First-principles data

HSE06 + spin-orbit coupling run on CdSeTe (Te fraction 0.5)/Cd₀.₆₂₅Mg₀.₃₇₅Se₀.₃₁₂₅Te₀.₆₈₇₅ heterojunction, (001) orientation, at the in-plane lattice constant of Zn₀.₄₃₇₅Cd₀.₅₆₂₅Te finished: conduction band offset ΔEc (positive if lower in CdSe₀.₅Te₀.₅) = 0.445 eV, valence band offset ΔEv (positive if lower in Cd₀.₆₂₅Mg₀.₃₇₅Se₀.₃₁₂₅Te₀.₆₈₇₅) = 0.068 eV, calculated band gap of CdSe₀.₅Te₀.₅ = 1.188 eV, calculated band gap of Cd₀.₆₂₅Mg₀.₃₇₅Se₀.₃₁₂₅Te₀.₆₈₇₅ = 1.702 eV
a dielectric-dependent hybrid + spin-orbit coupling run on β-AlIn0.25Ga0.75O3/β-Ga2O3 on β-Al0.25Ga1.75O3(−201) finished: conduction band offset ΔEc (positive if lower in β-AlIn₀.₂₅Ga₀.₇₅O₃) = -0.640 eV, calculated band gap of β-AlIn₀.₂₅Ga₀.₇₅O₃ = 5.776 eV, calculated band gap of β-Ga₂O₃ = 5.118 eV
HSE06 + spin-orbit coupling run on AlGaSb (Al fraction 0.6875)/In₀.₅Ga₀.₅As₀.₂₅P₀.₃₁₂₅Sb₀.₄₃₇₅ heterojunction, (001) orientation, at the in-plane lattice constant of InAs finished: conduction band offset ΔEc (positive if lower in Al₀.₆₈₇₅Ga₀.₃₁₂₅Sb) = -0.895 eV, valence band offset ΔEv (positive if lower in In₀.₅Ga₀.₅As₀.₂₅P₀.₃₁₂₅Sb₀.₄₃₇₅) = 0.052 eV, calculated band gap of Al₀.₆₈₇₅Ga₀.₃₁₂₅Sb = 1.298 eV, calculated band gap of In₀.₅Ga₀.₅As₀.₂₅P₀.₃₁₂₅Sb₀.₄₃₇₅ = 0.456 eV
a dielectric-dependent hybrid + spin-orbit coupling run on PbTiO₃/SrSnO₃ heterojunction, (001) orientation, at the in-plane lattice constant of SrSnO₃ (remark: this method failed a lab check: barrier for electrons) finished: conduction band offset ΔEc (positive if lower in PbTiO₃) = 0.177 eV
HSE06 + spin-orbit coupling run on Al₀.₅Ga₀.₅As₀.₆₂₅Sb₀.₃₇₅/InGaAs (In fraction 0.25) heterojunction, (001) orientation, at the in-plane lattice constant of In₀.₅₆₂₅Al₀.₄₃₇₅P finished: conduction band offset ΔEc (positive if lower in Al₀.₅Ga₀.₅As₀.₆₂₅Sb₀.₃₇₅) = -0.643 eV, valence band offset ΔEv (positive if lower in In₀.₂₅Ga₀.₇₅As) = 0.179 eV, calculated band gap of Al₀.₅Ga₀.₅As₀.₆₂₅Sb₀.₃₇₅ = 1.381 eV, calculated band gap of In₀.₂₅Ga₀.₇₅As = 0.917 eV
a dielectric-dependent hybrid + spin-orbit coupling run on BiGa₀.₅Sc₀.₅O₃/BaSnO₃ heterojunction, (001) orientation, at the in-plane lattice constant of Sr₀.₅Pb₀.₅SnO₃ (remark: this method failed a lab check: barrier for electrons) finished: conduction band offset ΔEc (positive if lower in BiGa₀.₅Sc₀.₅O₃) = -1.079 eV
HSE06 + spin-orbit coupling run on AlGaAs (Al fraction 0.3125)/InGaP (In fraction 0.375) heterojunction, (001) orientation, at the in-plane lattice constant of Al₀.₃₁₂₅Ga₀.₆₈₇₅As finished: conduction band offset ΔEc (positive if lower in Al₀.₃₁₂₅Ga₀.₆₈₇₅As) = -0.033 eV, valence band offset ΔEv (positive if lower in In₀.₃₇₅Ga₀.₆₂₅P) = 0.260 eV, calculated band gap of Al₀.₃₁₂₅Ga₀.₆₈₇₅As = 1.713 eV, calculated band gap of In₀.₃₇₅Ga₀.₆₂₅P = 1.940 eV
HSE06 + spin-orbit coupling run on In₀.₈₁₂₅Al₀.₁₈₇₅As₀.₇₅Sb₀.₂₅/InAs heterojunction, (001) orientation, at the in-plane lattice constant of InAs finished: conduction band offset ΔEc (positive if lower in In₀.₈₁₂₅Al₀.₁₈₇₅As₀.₇₅Sb₀.₂₅) = -0.286 eV, valence band offset ΔEv (positive if lower in InAs) = 0.150 eV, calculated band gap of In₀.₈₁₂₅Al₀.₁₈₇₅As₀.₇₅Sb₀.₂₅ = 0.436 eV, calculated band gap of InAs = 0.300 eV
HSE06 + spin-orbit coupling run on AlP/AlAs0.375P0.625 on AlP(001) finished: conduction band offset ΔEc (positive if lower in AlP) = 0.031 eV, valence band offset ΔEv (positive if lower in AlAs₀.₃₇₅P₀.₆₂₅) = -0.328 eV, calculated band gap of AlP = 2.250 eV, calculated band gap of AlAs₀.₃₇₅P₀.₆₂₅ = 1.952 eV
HSE06 + spin-orbit coupling run on GeSn (Sn fraction 0.125)/SiGe (Ge fraction 0.375) heterojunction, (001) orientation, at the in-plane lattice constant of Ge₀.₉Sn₀.₁ finished: conduction band offset ΔEc (positive if lower in Ge₀.₈₇₅Sn₀.₁₂₅) = -0.315 eV, valence band offset ΔEv (positive if lower in Si₀.₆₂₅Ge₀.₃₇₅) = 0.365 eV, calculated band gap of Ge₀.₈₇₅Sn₀.₁₂₅ = 0.280 eV, calculated band gap of Si₀.₆₂₅Ge₀.₃₇₅ = 0.330 eV
a dielectric-dependent hybrid + spin-orbit coupling run on NaSbO₃/AgNbO₃ heterojunction, (001) orientation, at the in-plane lattice constant of LaAl₀.₅Sc₀.₅O₃ (remark: this method failed a lab check: barrier for electrons) finished: conduction band offset ΔEc (positive if lower in NaSbO₃) = 0.549 eV
HSE06 + spin-orbit coupling run on InAs0.9375Sb0.0625/In0.75Al0.25As0.875Sb0.125 on InAs0.9375Sb0.0625(110) finished: conduction band offset ΔEc (positive if lower in InAs₀.₉₃₇₅Sb₀.₀₆₂₅) = 0.256 eV, valence band offset ΔEv (positive if lower in In₀.₇₅Al₀.₂₅As₀.₈₇₅Sb₀.₁₂₅) = -0.004 eV, calculated band gap of InAs₀.₉₃₇₅Sb₀.₀₆₂₅ = 0.207 eV, calculated band gap of In₀.₇₅Al₀.₂₅As₀.₈₇₅Sb₀.₁₂₅ = 0.459 eV
a dielectric-dependent hybrid + spin-orbit coupling run on PbZrO₃/LaSc₀.₂₅Lu₀.₇₅O₃ heterojunction, (001) orientation, at the in-plane lattice constant of LaSc₀.₂₅Lu₀.₇₅O₃ (remark: this method failed a lab check: barrier for electrons) finished: conduction band offset ΔEc (positive if lower in PbZrO₃) = 2.505 eV
a dielectric-dependent hybrid + spin-orbit coupling run on β-AlGaO₃/β-Ga₂O₃ heterojunction, (−201) orientation, at the in-plane lattice constant of β-Ga₂O₃ finished: conduction band offset ΔEc (positive if lower in β-AlGaO₃) = -0.850 eV, calculated band gap of β-AlGaO₃ = 6.054 eV, calculated band gap of β-Ga₂O₃ = 5.050 eV
HSE06 + spin-orbit coupling run on AlAs/Al0.3125Ga0.6875As0.875Sb0.125 on AlAs0.9375P0.0625(001) finished: conduction band offset ΔEc (positive if lower in AlAs) = 0.152 eV, valence band offset ΔEv (positive if lower in Al₀.₃₁₂₅Ga₀.₆₈₇₅As₀.₈₇₅Sb₀.₁₂₅) = -0.649 eV, calculated band gap of AlAs = 1.974 eV, calculated band gap of Al₀.₃₁₂₅Ga₀.₆₈₇₅As₀.₈₇₅Sb₀.₁₂₅ = 1.478 eV
HSE06 + spin-orbit coupling run on InGaAs (In fraction 0.125)/Al₀.₈₁₂₅Ga₀.₁₈₇₅As₀.₇₅Sb₀.₂₅ heterojunction, (001) orientation, at the in-plane lattice constant of GaAs finished: conduction band offset ΔEc (positive if lower in In₀.₁₂₅Ga₀.₈₇₅As) = 0.281 eV, valence band offset ΔEv (positive if lower in Al₀.₈₁₂₅Ga₀.₁₈₇₅As₀.₇₅Sb₀.₂₅) = 0.0494 eV, calculated band gap of In₀.₁₂₅Ga₀.₈₇₅As = 1.09 eV, calculated band gap of Al₀.₈₁₂₅Ga₀.₁₈₇₅As₀.₇₅Sb₀.₂₅ = 1.42 eV
HSE06 + spin-orbit coupling run on SiGe (Ge fraction 0.46875)/Si₀.₀₃₁₂₅Ge₀.₈₄₃₇₅Sn₀.₁₂₅ heterojunction, (001) orientation, at the in-plane lattice constant of Ge finished: conduction band offset ΔEc (positive if lower in Si₀.₅₃₁₂₅Ge₀.₄₆₈₇₅) = 0.323 eV, valence band offset ΔEv (positive if lower in Si₀.₀₃₁₂₅Ge₀.₈₄₃₇₅Sn₀.₁₂₅) = -0.532 eV, calculated band gap of Si₀.₅₃₁₂₅Ge₀.₄₆₈₇₅ = 0.646 eV, calculated band gap of Si₀.₀₃₁₂₅Ge₀.₈₄₃₇₅Sn₀.₁₂₅ = 0.436 eV
HSE06 + spin-orbit coupling run on In0.875Ga0.125As0.5Sb0.5/In0.9375Al0.0625As0.75Sb0.25 on GaSb(001) finished: conduction band offset ΔEc (positive if lower in In₀.₈₇₅Ga₀.₁₂₅As₀.₅Sb₀.₅) = -0.168 eV, valence band offset ΔEv (positive if lower in In₀.₉₃₇₅Al₀.₀₆₂₅As₀.₇₅Sb₀.₂₅) = 0.221 eV, calculated band gap of In₀.₈₇₅Ga₀.₁₂₅As₀.₅Sb₀.₅ = 0.122 eV, calculated band gap of In₀.₉₃₇₅Al₀.₀₆₂₅As₀.₇₅Sb₀.₂₅ = 0.175 eV
HSE06 + spin-orbit coupling run on InP/In0.75Al0.25As on InAs0.6875P0.3125(001) finished: conduction band offset ΔEc (positive if lower in InP) = -0.141 eV, valence band offset ΔEv (positive if lower in In₀.₇₅Al₀.₂₅As) = -0.202 eV, calculated band gap of InP = 1.127 eV, calculated band gap of In₀.₇₅Al₀.₂₅As = 0.784 eV
HSE06 + spin-orbit coupling run on Hg₀.₅₆₂₅Zn₀.₃₇₅Mg₀.₀₆₂₅S₀.₆₂₅Se₀.₁₂₅Te₀.₂₅/CdMgSe (Cd fraction 0.0625) heterojunction, (001) orientation, at the in-plane lattice constant of InP finished: conduction band offset ΔEc (positive if lower in Hg₀.₅₆₂₅Zn₀.₃₇₅Mg₀.₀₆₂₅S₀.₆₂₅Se₀.₁₂₅Te₀.₂₅) = 1.334 eV, valence band offset ΔEv (positive if lower in Cd₀.₀₆₂₅Mg₀.₉₃₇₅Se) = 1.103 eV, calculated band gap of Hg₀.₅₆₂₅Zn₀.₃₇₅Mg₀.₀₆₂₅S₀.₆₂₅Se₀.₁₂₅Te₀.₂₅ = 0.885 eV, calculated band gap of Cd₀.₀₆₂₅Mg₀.₉₃₇₅Se = 3.323 eV
HSE06 + spin-orbit coupling run on AlGaSb (Al fraction 0.125)/InAs heterojunction, (001) orientation, at the in-plane lattice constant of InAs finished: conduction band offset ΔEc (positive if lower in Al₀.₁₂₅Ga₀.₈₇₅Sb) = -0.991 eV, valence band offset ΔEv (positive if lower in InAs) = 0.558 eV, calculated band gap of Al₀.₁₂₅Ga₀.₈₇₅Sb = 0.733 eV, calculated band gap of InAs = 0.300 eV
HSE06 + spin-orbit coupling run on AlGaAs (Al fraction 0.4375)/MgS heterojunction, (110) orientation, at the in-plane lattice constant of GaAs (remark: this method failed a lab check: barrier for electrons) finished: conduction band offset ΔEc (positive if lower in Al₀.₄₃₇₅Ga₀.₅₆₂₅As) = 0.045 eV
a dielectric-dependent hybrid + spin-orbit coupling run on KTa0.25Nb0.75O3/AgTaO3 on KTa0.25Nb0.75O3(001) (remark: this method failed a lab check: barrier for electrons) finished: conduction band offset ΔEc (positive if lower in KTa₀.₂₅Nb₀.₇₅O₃) = 0.756 eV
HSE06 + spin-orbit coupling run on In₀.₅₆₂₅Al₀.₄₃₇₅As₀.₉₃₇₅Sb₀.₀₆₂₅/In₀.₂₅Al₀.₇₅As₀.₆₂₅Sb₀.₃₇₅ heterojunction, (001) orientation, at the in-plane lattice constant of InP finished: conduction band offset ΔEc (positive if lower in In₀.₅₆₂₅Al₀.₄₃₇₅As₀.₉₃₇₅Sb₀.₀₆₂₅) = 0.569 eV, valence band offset ΔEv (positive if lower in In₀.₂₅Al₀.₇₅As₀.₆₂₅Sb₀.₃₇₅) = -0.244 eV, calculated band gap of In₀.₅₆₂₅Al₀.₄₃₇₅As₀.₉₃₇₅Sb₀.₀₆₂₅ = 1.171 eV, calculated band gap of In₀.₂₅Al₀.₇₅As₀.₆₂₅Sb₀.₃₇₅ = 1.496 eV
HSE06 + spin-orbit coupling run on Hg₀.₂₅Mg₀.₇₅S₀.₄₃₇₅Se₀.₅₆₂₅/ZnS₀.₂₅Se₀.₄₃₇₅Te₀.₃₁₂₅ heterojunction, (110) orientation, at the in-plane lattice constant of InP finished: conduction band offset ΔEc (positive if lower in Hg₀.₂₅Mg₀.₇₅S₀.₄₃₇₅Se₀.₅₆₂₅) = 0.214 eV, valence band offset ΔEv (positive if lower in ZnS₀.₂₅Se₀.₄₃₇₅Te₀.₃₁₂₅) = -1.054 eV, calculated band gap of Hg₀.₂₅Mg₀.₇₅S₀.₄₃₇₅Se₀.₅₆₂₅ = 2.412 eV, calculated band gap of ZnS₀.₂₅Se₀.₄₃₇₅Te₀.₃₁₂₅ = 1.572 eV
HSE06 + spin-orbit coupling run on In0.4375Ga0.5625P/Al0.5Ga0.5As on GaAs(001) finished: conduction band offset ΔEc (positive if lower in In₀.₄₃₇₅Ga₀.₅₆₂₅P) = 0.187 eV, valence band offset ΔEv (positive if lower in Al₀.₅Ga₀.₅As) = -0.185 eV, calculated band gap of In₀.₄₃₇₅Ga₀.₅₆₂₅P = 1.955 eV, calculated band gap of Al₀.₅Ga₀.₅As = 1.956 eV
HSE06 + spin-orbit coupling run on Ge/SiGe (Ge fraction 0.8125) heterojunction, (001) orientation, at the in-plane lattice constant of Ge₀.₉₀₆₂₅Sn₀.₀₉₃₇₅ finished: conduction band offset ΔEc (positive if lower in Ge) = -0.0134 eV, valence band offset ΔEv (positive if lower in Si₀.₁₈₇₅Ge₀.₈₁₂₅) = 0.0980 eV, calculated band gap of Ge = 0.506 eV, calculated band gap of Si₀.₁₈₇₅Ge₀.₈₁₂₅ = 0.590 eV
HSE06 + spin-orbit coupling run on InAs0.8125Sb0.1875/In0.1875Al0.8125As0.5Sb0.5 on In0.75Al0.25As(001) finished: conduction band offset ΔEc (positive if lower in InAs₀.₈₁₂₅Sb₀.₁₈₇₅) = 1.13 eV, valence band offset ΔEv (positive if lower in In₀.₁₈₇₅Al₀.₈₁₂₅As₀.₅Sb₀.₅) = 0.313 eV, calculated band gap of InAs₀.₈₁₂₅Sb₀.₁₈₇₅ = 0.111 eV, calculated band gap of In₀.₁₈₇₅Al₀.₈₁₂₅As₀.₅Sb₀.₅ = 1.55 eV
HSE06 + spin-orbit coupling run on In0.25Ga0.75P/GaAs on GaAs(001) finished: conduction band offset ΔEc (positive if lower in In₀.₂₅Ga₀.₇₅P) = -0.250 eV, valence band offset ΔEv (positive if lower in GaAs) = -0.365 eV, calculated band gap of In₀.₂₅Ga₀.₇₅P = 1.919 eV, calculated band gap of GaAs = 1.304 eV
HSE06 + spin-orbit coupling run on In₀.₁₈₇₅Ga₀.₈₁₂₅As₀.₂₅Sb₀.₇₅/In₀.₁₂₅Al₀.₈₇₅As₀.₁₂₅Sb₀.₈₇₅ heterojunction, (001) orientation, at the in-plane lattice constant of GaSb finished: conduction band offset ΔEc (positive if lower in In₀.₁₈₇₅Ga₀.₈₁₂₅As₀.₂₅Sb₀.₇₅) = 0.801 eV, valence band offset ΔEv (positive if lower in In₀.₁₂₅Al₀.₈₇₅As₀.₁₂₅Sb₀.₈₇₅) = 0.334 eV, calculated band gap of In₀.₁₈₇₅Ga₀.₈₁₂₅As₀.₂₅Sb₀.₇₅ = 0.313 eV, calculated band gap of In₀.₁₂₅Al₀.₈₇₅As₀.₁₂₅Sb₀.₈₇₅ = 1.45 eV
HSE06 + spin-orbit coupling run on GeSn (Sn fraction 0.0625)/Si₀.₁₂₅Ge₀.₇₈₁₂₅Sn₀.₀₉₃₇₅ heterojunction, (001) orientation, at the in-plane lattice constant of Si₀.₂₅Ge₀.₇₅ finished: conduction band offset ΔEc (positive if lower in Ge₀.₉₃₇₅Sn₀.₀₆₂₅) = 0.0480 eV, valence band offset ΔEv (positive if lower in Si₀.₁₂₅Ge₀.₇₈₁₂₅Sn₀.₀₉₃₇₅) = 0.0433 eV, calculated band gap of Ge₀.₉₃₇₅Sn₀.₀₆₂₅ = 0.521 eV, calculated band gap of Si₀.₁₂₅Ge₀.₇₈₁₂₅Sn₀.₀₉₃₇₅ = 0.612 eV
HSE06 + spin-orbit coupling run on Al0.0625Ga0.9375As/GaAs0.875P0.125 on GaAs(001) finished: conduction band offset ΔEc (positive if lower in Al₀.₀₆₂₅Ga₀.₉₃₇₅As) = 0.030 eV, valence band offset ΔEv (positive if lower in GaAs₀.₈₇₅P₀.₁₂₅) = -0.003 eV, calculated band gap of Al₀.₀₆₂₅Ga₀.₉₃₇₅As = 1.373 eV, calculated band gap of GaAs₀.₈₇₅P₀.₁₂₅ = 1.401 eV